Simulation summary

formula & symmetry & theory & result \\
\hline
Al$_5$P$_4$Sb & I$\bar{4}$ & HISS & unit cell volume 435.9 Å³; number of formula units Z 2 \\
Ca3Ga2P4 & C2/c & r2SCAN & cell volume V (36 atoms) 802.1 Å³; volume per atom 22.28 Å³ \\